Computed values

LaYN₂ (lanthanum yttrium nitride) (#123) by DFT (PBEsol) => conventional cell volume 65.13 Å³, number of atoms in the cell 4
Ta₄SiSb₂ (#140) by r2SCAN meta-GGA => conventional cell volume 529.2 Å³, number of formula units Z 4
Mg₂Hf₂Pt₃ intermetallic (#166) by r2SCAN meta-GGA => conventional cell volume (hexagonal axes, Z = 3) 397.3 Å³
Rh₃AgGa₂ intermetallic (#10) by HSE06 hybrid DFT => conventional cell volume 84.93 Å³, number of formula units Z 1, volume per atom 14.16 Å³
bct elemental silicon (#139) by MACE-MPA-0 (machine-learned potential) => conventional cell volume 172.0 Å³, number of atoms in the cell 8
CsKSe (cesium potassium selenide) (#129) by DFT (PBEsol) => conventional cell volume 229.5 Å³, number of atoms in the cell 6
MoWNi₈ intermetallic (#83) by DFT (PBEsol) => conventional cell volume 112.5 Å³, number of formula units Z 1
Zr₄ON (#109) by r2SCAN meta-GGA => conventional cell volume 385.4 Å³, number of formula units Z 4
Rb₂FeBr₅ (rubidium iron bromide) (#107) by r2SCAN meta-GGA (remark: not the ground state) => conventional cell volume (16 atoms) 585.6 Å³
NaLi₂AcBi₂ intermetallic (#164) by mBEEF => conventional cell volume 159.5 Å³, number of atoms in the cell 6, volume per atom 26.58 Å³
strontium pyrotantalate (Sr₂Ta₂O₇) (#227) by r2SCAN meta-GGA => conventional cell volume 1205 Å³, number of atoms in the cell 88
In₃PAs₂ (#44) by PET-OMat-S (machine-learned potential) => conventional cell volume 342.5 Å³, number of atoms in the cell 12